Computed values

- TiCuSiP (space group #129): PBEsol+DMFT calculated band-gap energy 0.00 eV